Simulation summary

| Crystal | Space group | Method | E_latt [kJ mol⁻¹] |
|---|---|---|---|
| PBr3 | Pnma, No. 62 | r2SCAN+rVV10 | 61.5 |
| HgI2 | Cmc21 | r2SCAN+D4 | 77.9 |